Calculated properties

When Rb4Ce3ThS8 (R-3m) is calculated with r2SCAN+rVV10, the Fermi-level density of states g(E_F) in the presence of SOC is 0.58 per eV per atom.
When In2Ga9Sn (P4/mmm) is calculated with DFT-r2SCAN, the Fermi-level density of states g(E_F) in the presence of SOC is 0.39 per eV per atom.
We ran DFT-r2SCAN on Li4PtGaO6 (C2) and found that its Fermi-level density of states g(E_F) in the presence of SOC is 0.44 per eV per atom.
When TaV2S6 (P-1) is calculated with r2SCAN+rVV10, the Fermi-level density of states g(E_F) in the presence of SOC is 0.14 per eV per atom and the cohesive energy E_c including the spin-orbit interaction is 5.12 eV per atom.
We ran DFT-r2SCAN on Mn2CuAu6 (P4_2/mnm) and found that its Fermi-level density of states g(E_F) in the presence of SOC is 0.31 per eV per atom.
When MgPtSn (F-43m) is calculated with DFT-r2SCAN, the Fermi-level density of states g(E_F) in the presence of SOC is 0.42 per eV per atom.
We ran DFT-r2SCAN on Ni3Ti-type TiPt3 and found that its Fermi-level density of states g(E_F) in the presence of SOC is 0.24 per eV per atom and its cohesive energy E_c including the spin-orbit interaction is 5.92 eV per atom.
We ran DFT-r2SCAN on Pt4Cu3 (C2/m) and found that its Fermi-level density of states g(E_F) in the presence of SOC is 0.65 per eV per atom and its cohesive energy E_c including the spin-orbit interaction is 4.73 eV per atom.